Computed values

With r2SCAN+U, we obtain for Ag4CuO8Pd3 (C2/m, #12) a volume of the unit cell of 418.9 Å³ and a number of atoms in the cell of 32.

With r²SCAN, we obtain for Co2F9K3 (P-3m1, #164) a volume of the conventional unit cell (14 atoms) of 200.3 Å³.

With DFT-LDA, we obtain for CoPdSi (P63/mmc, #194) a unit cell volume (6 atoms) of 70.56 Å³.

Calculations on CCo2Fe2Tm (Cmm2, #35) with GGA-PBE yield a cell volume V of 290.6 Å³ and a number of formula units Z of 4.

With r²SCAN, we obtain for Fr4Zn2Cd2Sb3As (Imm2) a unit cell volume of 934.1 Å³, a number of formula units Z of 2 and a volume per atom of 38.92 Å³.

Calculations on potassium tetrabromoplatinate(II) (K2PtBr4) (P4/mmm, #123) with GGA-PBEsol yield a unit-cell volume of 231.3 Å³ and a number of atoms in the cell of 7.

Calculations on CeIn2Pt (Cmcm, #63) with GGA-PBEsol yield a volume of the conventional unit cell of 352.4 Å³ and a number of formula units Z of 4.

Calculations on C6HfSi2Ti3 (P3m1, #156) with SOGGA11 yield a cell volume of 152.5 Å³ and a number of formula units Z of 1.

Calculations on bismuth monobromide (BiBr) (P-3m1, #164) with optB86b-vdW yield a unit cell volume (12 atoms) of 547.3 Å³ and a volume per atom of 45.61 Å³.

Calculations on Bi4Hg5Sr (P-3m1, #164) with r²SCAN yield a unit cell volume (Z = 1) of 317.8 Å³ and a volume per atom of 31.78 Å³.

Calculations on Hf2N5TiZr2 (I4mm, #107) with DFT-LDA yield a cell volume V of 220.0 Å³ and a number of formula units Z of 2.

With MACE-MPA-0+D3(BJ) (machine-learned potential), we obtain for ordered Sn0.5Si0.5O2 (P21, #4) a volume of the conventional unit cell of 213.7 Å³ and a number of atoms in the cell of 12.

With r2SCAN+D4, we obtain for ordered Ge0.6Si0.4Te (Cm, #8) a conventional cell volume of 543.0 Å³, a number of atoms in the cell of 20 and a volume per atom of 27.15 Å³.

Calculations on Co2Ge6Ni3Pt (Pm, #6) with r²SCAN yield a volume of the unit cell of 159.6 Å³, a number of formula units Z of 1 and a volume per atom of 13.30 Å³.

With r2SCAN+D3(BJ), we obtain for C10H6As4Te4 (Fmmm, #69) a volume of the unit cell (96 atoms) of 1858 Å³.

Calculations on AgBr (F-43m) with HSE yield a volume of the unit cell (8 atoms) of 249.8 Å³.